First-principles data

Cu substituting for Pt in TaMoRu3Pt3 (P-6m2) (1 in 9) was studied in DFT (r2SCAN), where its DOS within ~0.4 eV of E_F equals 0.588 states/eV per atom. Sc₃ZrC₂S₂ (P3m1, #156) was studied in DFT (r2SCAN), where its mean Bader basin volume V_Bader of Sc equals 9.8 Å³, its mean Bader basin volume V_Bader of Zr equals 12.4 Å³, its mean Bader basin volume V_Bader of C equals 17.4 Å³ and its mean Bader basin volume V_Bader of S equals 23.0 Å³. YCu3Ga4 (P4/mmm) was studied in DFT (r2SCAN), where its minimum Cu–Cu interatomic distance equals 2.35 Å, its nearest-neighbour Cu–Ga distance equals 2.46 Å and its nearest-neighbour Y–Cu distance equals 3.09 Å. Within DFT (r2SCAN), Sr₃CoIrO₆ (R3̄c, #167) is found to have a ρ of 6.87 g/cm³, an E_compound − E_competing phases of 8 meV/atom and an energy of cohesion of 5.31 eV atom⁻¹. Within r2SCAN+U, a random alloy of LaGa₀.₁₂₅Ti₀.₈₇₅O₃ (Pnma, #62) is found to have an E_mix of 2.7 meV/atom, a regular-solution coefficient of the mixing energy of 0.125 eV per shared site and a ρ of 6.29 g/cm³. Within hybrid DFT (HSE06), Rb4ZnGa12Sb4P6 (I-43m) is found to have a calculated band-gap energy of 1.40 eV. Ti₃As (I4̄, #82) was studied in DFT (r2SCAN), where its length of lattice vector a equals 10.16 Å and its cell parameter along the c axis equals 5.073 Å. Within DFT (r2SCAN), La₂Rh₃ZnSn₄ (P4̄m2, #115) is found to have a main component V_zz of the EFG tensor at La of 5.67 ×10²¹ V/m², a quadrupole asymmetry parameter for lanthanum of 0.72, an absolute value of eQV_zz/h at the lanthanum nucleus of 28.2 MHz, a highest nuclear quadrupole resonance frequency of lanthanum of 5.71 MHz, a main component V_zz of the EFG tensor at Zn of -1.53 ×10²¹ V/m² and a quadrupole asymmetry parameter for zinc of 0.00. Within hybrid DFT (HSE06), the point defect Te_{Zn} in Cd₄ZnTe₅ (R3m, #160) is found to have a (+/2+) CTL above the VBM of 0.07 eV, a (+/2+) CTL below the CBM of 1.50 eV, a (0/+) CTL above the VBM of 0.29 eV, a (0/+) CTL below the CBM of 1.29 eV, a (-/0) CTL above the VBM of 1.41 eV and a (-/0) CTL below the CBM of 0.17 eV. Within r2SCAN+U, Ba2Mg2MnF10 (C2/m) is found to have a ΔH_f of -3.82 eV atom⁻¹. Within DFT (r2SCAN), Sr₃Al₃Ge₂SbO₁₄ (P321, #150) is found to have a number of 5s electrons per antimony atom in filled states of 0.7, a mean energy of the filled antimony 5s states measured from the valence band edge of -7.45 eV, a number of 5p electrons per antimony atom in filled states of 1.1, a mean energy of the filled antimony 5p states measured from the valence band edge of -4.18 eV, a number of 2p electrons per oxygen atom in filled states of 5.2 and a mean energy of the filled oxygen 2p states measured from the valence band edge of -1.98 eV. Sc₂Ni₄AlSi₃ (P4̄m2, #115) was studied in DFT (r2SCAN), where its nearest-neighbour Ni–Si distance equals 2.20 Å, its nearest-neighbour Ni–Al distance equals 2.33 Å and its nearest-neighbour Sc–Ni distance equals 2.90 Å. Within DFT (r2SCAN), Mg₂SnGeP₄ (I4̄, #82) (temperature: 300 K) is found to have a wavenumber below which vibrational modes carry 50% of the heat current of 50 cm^-1 and a wavenumber below which vibrational modes carry 90% of the heat current of 129 cm^-1. Within DFT (r2SCAN), V₂WCr₃ (Cmmm, #65) is found to have a ratio of absorption cross-section to particle volume for a small sphere suspended in water at wavelengths of 400 to 700 nm of 7.2 μm²/μm³ and a ratio of absorption cross-section to particle volume for a small sphere suspended in water at wavelengths of 700 to 1350 nm of 5.1 μm²/μm³. Ag2MgGeTe4 (I-42m) was studied in r2SCAN+rVV10, where its basal-plane hole effective mass equals 0.51 m_e and its effective hole mass along the crystallographic c axis equals 0.55 m_e. Within r2SCAN shifted to the HSE06 gap, MgZrIrAl (F4̄3m, #216) is found to have an absorption coefficient at 589 nm from direct transitions of 1.2 per μm and a theoretical maximum power conversion efficiency of a 0.5 μm thick solar cell from direct absorption of 13.8 %. Gd3BiO4Cl4 (Amm2) was studied in DFT (r2SCAN), where its onset of opposite-spin states below the top of the valence band equals 0.09 eV and its onset of opposite-spin states above the bottom of the conduction band equals 0.24 eV. Within DFT (r2SCAN), LaScS₂ (P4/mmm, #123) is found to have a ρ of 4.623 g/cm³, a nearest-neighbor distance averaged over all atoms of 2.806 Å, a length of lattice vector a of 3.984 Å, a cell parameter along the c axis of 5.612 Å and a mean Sc-site bond distance (CN = 6) of 2.813 Å. MgMnGaO4 (P4122) was studied in r2SCAN+U, where its main component V_zz of the EFG tensor at Mg equals -0.33 ×10²¹ V/m², its quadrupole asymmetry parameter for magnesium equals 0.34, its absolute value of eQV_zz/h at the magnesium nucleus equals 1.60 MHz, its highest nuclear quadrupole resonance frequency of magnesium equals 0.471 MHz, its main component V_zz of the EFG tensor at Mn equals -4.16 ×10²¹ V/m² and its quadrupole asymmetry parameter for manganese equals 0.72. Ba₃CeNi₂O₈ (P3̄m1, #164) was studied in r2SCAN+U, where its calculated band-gap energy equals 1.66 eV. Within r2SCAN+rVV10, Tl2Sr3I8 (C2/m) is found to have a main component V_zz of the EFG tensor at Tl of -5.32 ×10²¹ V/m² and a quadrupole asymmetry parameter for thallium of 0.53. Ni7Pt (Fm-3m) was studied in DFT (r2SCAN), where its real part of the dielectric constant at a wavelength of 633 nm equals -14 and its dielectric loss factor ε″ at 633 nm wavelength equals 26. Co₃Pt₅ (P4/mmm, #123) was studied in DFT (r2SCAN), where its spectral reflectance R(λ) at 450 nm equals 64 %, its spectral reflectance R(λ) at 550 nm equals 68 %, its spectral reflectance R(λ) at 633 nm equals 70 % and its spectral reflectance R(λ) at 650 nm equals 71 %. Within DFT (r2SCAN), CdAsP (I212121) is found to have a ΔH_f of -0.14 eV atom⁻¹. Within DFT (r2SCAN), CaLa₂Al₉ (R3̄m, #166) is found to have an interband ε_2 at 3 eV of 16 and an interband ε_2 at 5 eV of 4.7. Within DFT (r2SCAN), La2CuAuZn4Sn2 (Amm2) is found to have a calculated band-gap energy of 0.00 eV. Sr₂InS₄ (P1̄, #2) was studied in r2SCAN+rVV10, where its second-order elastic constant C24 equals 1.9 GPa, its second-order elastic constant C25 equals -0.6 GPa, its second-order elastic constant C26 equals -1.0 GPa, its second-order elastic constant C34 equals -11.7 GPa, its second-order elastic constant C35 equals 0.1 GPa and its second-order elastic constant C36 equals -0.1 GPa. Within r2SCAN+SOC, LiSi₂Sb₃ (Imm2, #44) is found to have a volume of 27.9 Å³ per atom. Within r2SCAN shifted to the HSE06 gap + spin-orbit coupling, Bi₂O₂S (P3̄m1, #164) is found to have a n_o(589 nm) of 3.81 and a refractive index at 589 nm for light polarized along c of 3.79. Electrons in ZnIn₂SeS₃ (P1, #1) was studied in r2SCAN + spin-orbit coupling, where its S (900 K, doping 1e+18 cm⁻³) equals -438 μV/K, its S (900 K, doping 1e+19 cm⁻³) equals -246 μV/K and its S (900 K, doping 1e+20 cm⁻³) equals -94 μV/K. Within r2SCAN+U, CuGeO₃ (P1̄, #2) is found to have a mean Bader basin volume V_Bader of Cu of 9.5 Å³, a mean Bader basin volume V_Bader of Ge of 7.8 Å³ and a mean Bader basin volume V_Bader of O of 13.1 Å³. CuAu-ordered InGaP₂ was studied in DFT (r2SCAN), where its static ε_r equals 12.3.